Na4MnO4(011) surface (space group P-1) by the study of adsorption in HSE06 (starting from r2SCAN's structures) => adsorption energy E_ads of H at the HSE06 level -0.97 eV
InTaO3(001) surface (space group C2/m) by the study of adsorption in HSE06 (starting from r2SCAN's structures) (remark: at this coverage) => adsorption energy E_ads of H at the HSE06 level 0.67 eV